DFT results

At the PBE+U level, Ba5MoV4O15 [Cmmm, #65] shows a unit cell volume of 657.0 Å³ and a number of atoms in the cell of 50. According to r²SCAN, Cs4Ge2Cl4IBr3 [Amm2] has a unit cell volume of 1038 Å³ and a number of formula units Z of 2. At the rigid-ion Morse (force field) level, GeSi3O8 [C2/m, #12] shows a unit cell volume of 206.6 Å³ and a number of formula units Z of 2. At the GGA-PBE level, SrFeRu2O6 [Fm-3m, #225] (remark: doubtful) shows a unit cell volume of 470.1 Å³ and a number of formula units Z of 4. According to optB88-vdW, Rb4I3Br [Pm-3m, #221] has a unit cell volume of 380.3 Å³, a number of formula units Z of 1 and a volume per atom of 47.54 Å³. At the GGA-PBEsol level, Pb4P2IBr [P2/m] shows a unit cell volume of 235.2 Å³ and a number of formula units Z of 1. According to GGA-PBE, ordered Si0.5Ge0.5 [R-3m, #166] has a unit cell volume (hexagonal axes) of 265.6 Å³, a number of atoms in the cell of 12 and a volume per atom of 22.13 Å³. At the PET-OMat-S (machine-learned potential) level, Li2In [Cmcm, #63] shows a unit cell volume of 224.6 Å³ and a number of formula units Z of 4. At the GGA-PBE level, ZnCd2Sn3O6 [Cm, #8] shows a unit cell volume of 451.2 Å³ and a number of atoms in the cell of 24. According to SevenNet-l3i5 (machine-learned potential), Mg3Ag4In [R-3m, #166] has a unit cell volume (hexagonal axes, Z = 3) of 457.0 Å³. At the r²SCAN level, Cd4SSe3 [P4/mmm, #123] shows a unit cell volume of 179.6 Å³ and a number of formula units Z of 1. According to BLYP, PtHg2 [P4/mmm, #123] has a unit cell volume (Z = 1) of 75.36 Å³. According to LDA, CaAgSCl [R-3m] has a unit cell volume (hexagonal axes) of 514.1 Å³ and a number of formula units Z of 6. According to GGA-PBE, cubic BaTiO3 [Pm-3m] has a unit cell volume of 65.97 Å³ and a number of atoms in the cell of 5. At the HSE level, NaFeO3 [R-3] shows a unit cell volume (hexagonal axes) of 333.4 Å³ and a number of formula units Z of 6. At the r²SCAN level, Ru2TaIn [Fm-3m, #225] shows a unit cell volume (Z = 4) of 253.6 Å³ and a volume per atom of 15.85 Å³. At the r²SCAN+rVV10 level, BaSmAuTe3 [Cmcm, #63] shows a unit cell volume of 772.8 Å³ and a number of atoms in the cell of 24. According to r²SCAN+rVV10, RbTe3 [Cmcm] has a unit cell volume of 605.3 Å³ and a number of atoms in the cell of 16. At the r²SCAN level, RaCaO2 [Pnma] shows a unit cell volume (Z = 4) of 297.6 Å³ and a volume per atom of 18.60 Å³. At the GGA-PBEsol level, Nb2V4N3 [C2, #5] shows a unit cell volume (18 atoms) of 202.1 Å³. At the GGA-PBEsol level, TiZr2MoB8 [Pmmm, #47] shows a unit cell volume of 110.9 Å³ and a number of atoms in the cell of 12. At the r²SCAN level, Rb2KMg3H9 [R-3m] shows a unit cell volume (hexagonal axes, 45 atoms) of 664.2 Å³. According to r²SCAN, Na6OTe2 [P-3m1, #164] has a unit cell volume of 209.0 Å³ and a number of atoms in the cell of 9. According to r²SCAN, TaW2Mo2 [C2/m, #12] has a unit cell volume (10 atoms) of 162.1 Å³. At the MACE-MPA-0 (machine-learned potential) level, ordered Hf0.5Zr0.25Ti0.25O2 [Pm, #6] shows a unit cell volume of 138.9 Å³ and a number of atoms in the cell of 12. At the PBE+D3(BJ) level, Pt2ZrS5Se [P3m1, #156] shows a unit cell volume (Z = 1) of 173.4 Å³. According to rev-vdW-DF2, Mo4STe7 [Cm, #8] has a unit cell volume of 587.8 Å³ and a number of formula units Z of 2. According to GGA-PBEsol, BaSrZr2O6 [Pmm2] has a unit cell volume of 144.4 Å³ and a number of atoms in the cell of 10. At the r²SCAN level, ZrFeSb [F-43m, #216] shows a unit cell volume of 235.1 Å³ and a number of formula units Z of 4. According to LDA, ordered ZnS0.25Se0.5Te0.25 [R3m, #160] has a unit cell volume (hexagonal axes, 24 atoms) of 440.6 Å³ and a volume per atom of 18.36 Å³. According to r²SCAN, Na2LiSn [P6_3/mmc, #194] has a unit cell volume of 216.2 Å³ and a number of atoms in the cell of 8. At the r²SCAN level, ordered NaBr0.25Cl0.75 [Pm-3m, #221] (remark: doubtful: the differences between the cells may be largely numerical noise or rounding) shows a unit cell volume (8 atoms) of 183.7 Å³.